G-La2Si2O7 (P21/c) was studied in DFT-r2SCAN, where its shear modulus equals 41 GPa and its Young's modulus equals 107 GPa. Within DFT-r2SCAN, Zr8Ta3SbO26 (No. 5) is found to have a shear modulus of 99 GPa and a Young's modulus of 255 GPa. Sr3Sc4O9 (No. 146) was studied in DFT-PBEsol, where its shear modulus equals 61 GPa and its Young's modulus equals 158 GPa. YFe4Ga8 (No. 139) was studied in DFT-r2SCAN, where its shear modulus equals 58.1 GPa, its Young's modulus equals 148 GPa, its Poisson ratio equals 0.27, its density equals 7.51 g/cm³, its hydrostatic bulk modulus equals 107 GPa and its universal anisotropy index equals 0.12. SrCuAl2Si (No. 107) was studied in DFT-r2SCAN, where its shear modulus equals 58.8 GPa, its Young's modulus equals 141 GPa, its Poisson ratio equals 0.20, its density equals 4.07 g/cm³, its hydrostatic bulk modulus equals 77.6 GPa and its universal anisotropy index equals 0.20. BaRuO4 (No. 14) was studied in DFT-r2SCAN, where its shear modulus equals 18.4 GPa, its Young's modulus equals 49.0 GPa, its Poisson ratio equals 0.33, its density equals 4.85 g/cm³, its hydrostatic bulk modulus equals 48.5 GPa and its universal anisotropy index equals 1.8. Within r²SCAN+rVV10, Ba2MgCl6 (No. 147) is found to have a shear modulus of 17 GPa and a Young's modulus of 43 GPa. Within r²SCAN+rVV10, spinel Lu2MgSe4 is found to have a shear modulus of 22.4 GPa, a Young's modulus of 60.0 GPa, a Poisson ratio of 0.34, a density of 6.18 g/cm³, a hydrostatic bulk modulus of 61.2 GPa and a universal anisotropy index of 0.71. Cu3RuO6 (No. 148) was studied in DFT-r2SCAN, where its shear modulus equals 70.5 GPa, its Young's modulus equals 186 GPa, its Poisson ratio equals 0.32, its density equals 6.40 g/cm³, its hydrostatic bulk modulus equals 172 GPa and its universal anisotropy index equals 0.11. CaVSi2O7 (C2) was studied in r²SCAN+U, where its shear modulus equals 76.9 GPa, its Young's modulus equals 199 GPa, its Poisson ratio equals 0.29, its density equals 3.49 g/cm³, its hydrostatic bulk modulus equals 156 GPa and its universal anisotropy index equals 0.61. LaIrAl4 (No. 51) was studied in DFT-r2SCAN, where its shear modulus equals 63.2 GPa, its Young's modulus equals 156 GPa, its Poisson ratio equals 0.24, its density equals 6.32 g/cm³, its hydrostatic bulk modulus equals 98.8 GPa and its universal anisotropy index equals 0.31. ZrTi5Ru6 (No. 71) was studied in DFT-r2SCAN, where its shear modulus equals 110 GPa, its Young's modulus equals 283 GPa, its Poisson ratio equals 0.29, its density equals 8.69 g/cm³, its hydrostatic bulk modulus equals 221 GPa and its universal anisotropy index equals 0.41. Within r²SCAN+rVV10, BaAgSb (No. 187) is found to have a shear modulus of 27.7 GPa, a Young's modulus of 69.3 GPa, a Poisson ratio of 0.25, a density of 6.46 g/cm³, a hydrostatic bulk modulus of 44.5 GPa and a universal anisotropy index of 0.38. Within DFT-r2SCAN, TiTaMo6 (No. 123) is found to have a shear modulus of 93.8 GPa, a Young's modulus of 249 GPa, a Poisson ratio of 0.33, a density of 10.5 g/cm³, a hydrostatic bulk modulus of 244 GPa and a universal anisotropy index of 0.44. Nb3Te2 (I4/mmm) was studied in DFT-r2SCAN, where its shear modulus equals 25 GPa and its Young's modulus equals 65 GPa. Within DFT-r2SCAN, BiSc5Se4 (Immm) is found to have a shear modulus of 42.9 GPa, a Young's modulus of 109 GPa, a Poisson ratio of 0.27, a density of 5.73 g/cm³, a hydrostatic bulk modulus of 80.9 GPa and a universal anisotropy index of 1.6. Within DFT-r2SCAN, Ag7Zn2 (No. 189) is found to have a shear modulus of 28.6 GPa, a Young's modulus of 78.5 GPa, a Poisson ratio of 0.37, a density of 9.83 g/cm³, a hydrostatic bulk modulus of 103 GPa and a universal anisotropy index of 0.54. Within DFT-r2SCAN, V5Ru3B12 (No. 187) is found to have a shear modulus of 214 GPa and a Young's modulus of 516 GPa. TiNi2Rh (P4/mmm) was studied in DFT-r2SCAN, where its shear modulus equals 113 GPa and its Young's modulus equals 290 GPa. Cu3O2(O2) (P-1) was studied in r²SCAN+U+rVV10, where its shear modulus equals 46 GPa and its Young's modulus equals 123 GPa. ZrNi4Pt (F-43m) was studied in DFT-r2SCAN, where its shear modulus equals 104 GPa, its Young's modulus equals 268 GPa, its Poisson ratio equals 0.29, its density equals 11.3 g/cm³, its hydrostatic bulk modulus equals 217 GPa and its universal anisotropy index equals 0.02. AlTaS4 (No. 10) was studied in r²SCAN+rVV10, where its shear modulus equals 21.3 GPa, its Young's modulus equals 54.3 GPa, its Poisson ratio equals 0.27, its density equals 4.56 g/cm³, its hydrostatic bulk modulus equals 29.8 GPa and its universal anisotropy index equals 10. Ba4Sr4Mg (No. 87) was studied in DFT-r2SCAN, where its shear modulus equals 5.2 GPa, its Young's modulus equals 13.3 GPa, its Poisson ratio equals 0.29, its density equals 2.99 g/cm³, its hydrostatic bulk modulus equals 10.4 GPa and its universal anisotropy index equals 0.66. Mg6B2N (No. 187) was studied in DFT-PBEsol, where its shear modulus equals 41 GPa and its Young's modulus equals 100 GPa.